DFT results

When a native Sn interstitial in SnTiO3 [P2_1/m] is calculated with r2SCAN+rVV10 with HSE06 band edges (remark: further charges may be stable), the number of unpaired electrons in the +4 charge state is 0.00, the number of unpaired electrons in the +2 charge state is 0.00, the number of unpaired electrons in the +1 charge state is 1 and the number of unpaired electrons in the 0 charge state is 0.00. We ran r2SCAN+U on Ti2CoSr3O9 [P-3m1] and found that its Sr c-axis RMS displacement at 298 K is 0.076 angstrom, its Sr RMS displacement ⊥ c at 298 K is 0.076 angstrom, its Co c-axis RMS displacement at 298 K is 0.048 angstrom, its Co RMS displacement ⊥ c at 298 K is 0.048 angstrom, its Ti c-axis RMS displacement at 298 K is 0.060 angstrom and its Ti RMS displacement ⊥ c at 298 K is 0.061 angstrom.